Calculated properties

* YCuSe₂ (Pnma): r²SCAN electron DOS effective mass 2.1 m₀, effective density of states for electrons at room temperature 7.9e+19 per cm³, ΔE to next CB 0.00 eV, hole effective mass 0.89 m₀, hole DOS effective mass 0.90 m₀, effective density of states at the valence band edge at room temperature 2.2e+19 per cm³